First-principles data

Compound  Space group  Method  Result
W13InAs2  P4/mmm  r2SCAN  unit cell volume (16 atoms) 268.0 Å³
Lu2SbO2  I4/mmm  HSE06  volume of the unit cell 186.4 Å³; number of formula units Z 2